{"compound": "Cs2Ge2BrCl5", "space_group": "Cm", "method": "r2SCAN meta-GGA", "mean distance from the Ge site to its 6 nearest neighbours [Å]": 2.794}